DFT results

r²SCAN gives Ga12NiDy4 (Im-3m, #229) a density of states at the Fermi level of 0.17 per eV per atom.
r²SCAN gives Cd2MgYb (Fm-3m, #225) a density of states at the Fermi level of 0.76 per eV per atom.
r²SCAN predicts that Ni9Mn2W (P4/mmm, #123) has a density of states at the Fermi level of 0.55 per eV per atom.
r²SCAN predicts that Ag8Au2Ga (C2/m) has a density of states at the Fermi level of 0.27 per eV per atom.
r²SCAN predicts that RhNiNb6 (Pm-3, #200) has a density of states at the Fermi level of 0.76 per eV per atom.
r²SCAN predicts that CuRh2Ta (P4/mmm, #123) has a density of states at the Fermi level of 0.14 per eV per atom.
r²SCAN gives PdMgLa (P-62m, #189) a density of states at the Fermi level of 0.72 per eV per atom.
r²SCAN gives V13Mo2 (P-1) a density of states at the Fermi level of 1.07 per eV per atom.
r²SCAN predicts that Ni4CaSbAs2 (P4/mmm, #123) has a density of states at the Fermi level of 0.62 per eV per atom.
r²SCAN predicts that SmH2 (samarium dihydride) (Fm-3m, #225) has a density of states at the Fermi level of 0.23 per eV per atom.
r²SCAN predicts that Y4IrAg3 (P4/mmm) has a density of states at the Fermi level of 0.67 per eV per atom.
r²SCAN predicts that Hf2Rh3Zn2 (C2/m) has a density of states at the Fermi level of 0.37 per eV per atom.
r²SCAN gives GaCu4Sr2Ge3 (P-4m2, #115) a density of states at the Fermi level of 0.40 per eV per atom.
r²SCAN predicts that Ti2Se (C2/m) has a density of states at the Fermi level of 0.59 per eV per atom.
r²SCAN predicts that W3Nb2 (I4/mmm, #139) has a density of states at the Fermi level of 0.47 per eV per atom.
r²SCAN gives SnAu3Sr2 (Pmm2, #25) a density of states at the Fermi level of 0.33 per eV per atom.
r²SCAN gives CoCaC2 (Cc, #9) a density of states at the Fermi level of 0.066 per eV per atom.
r²SCAN gives Pd9Si2Sb (P4/mmm, #123) a density of states at the Fermi level of 0.31 per eV per atom.
r²SCAN predicts that Sc2PtIn (P4/mmm) has a density of states at the Fermi level of 0.69 per eV per atom.
r²SCAN gives GaCaBa (P4/nmm, #129) a density of states at the Fermi level of 1.05 per eV per atom.
r²SCAN gives SnIrZr (P-62m, #189) a density of states at the Fermi level of 0.15 per eV per atom.
r²SCAN predicts that Sn3CoSc (Cmmm, #65) has a density of states at the Fermi level of 0.49 per eV per atom.
r²SCAN predicts that MnYGe3 (P63/mmc, #194) has a density of states at the Fermi level of 0.41 per eV per atom.
r²SCAN predicts that Ga2Zn3Sc3 (Cmcm, #63) has a density of states at the Fermi level of 0.57 per eV per atom.
r²SCAN gives PdFeTi6 (C2/m, #12) a density of states at the Fermi level of 0.81 per eV per atom.
r²SCAN predicts that Zn4Ag3Rh (P4/mmm, #123) has a density of states at the Fermi level of 0.25 per eV per atom.
r²SCAN gives BeLiB14 (Imma, #74) a density of states at the Fermi level of 0.15 per eV per atom.
r²SCAN predicts that Zr3LaN4 (P63/mmc, #194) has a density of states at the Fermi level of 0.31 per eV per atom.
r²SCAN predicts that PtRuNb14 (Cmmm, #65) has a density of states at the Fermi level of 0.85 per eV per atom.
r²SCAN gives NiZrMg2 (P4mm, #99) a density of states at the Fermi level of 0.66 per eV per atom.
r²SCAN gives Pd8Fe2Sb (C2/m, #12) a density of states at the Fermi level of 0.51 per eV per atom.
r²SCAN predicts that Mn2Nd (Ama2, #40) has a density of states at the Fermi level of 0.65 per eV per atom.